First-principles data

Calculations on Y impurity at the Ni site of the NiSi(001)/Si(001) heterointerface (at a coverage of 1.12 × 10¹⁴ atoms cm⁻²) with DFT-r2SCAN (remark: another sort of site lies lower; an idealized interface; this method failed its lab check) yield a Schottky barrier height change for electrons relative to the clean interface of -0.24 eV.
Calculations on P in place of Si at the interface of NiSi2(001) on Si(001) (1.69×10¹⁴ per cm²) with DFT-HSE06 (remark: the Fermi level reaches a band edge; an idealized interface; the same calculation in r2SCAN failed its lab check) yield a Schottky barrier height change for electrons relative to the clean interface of -0.37 eV.